ScPbF7 in P-1 by r2SCAN (remark: the crystal is unstable) → energy cost of F2 loss 1.86 eV per molecule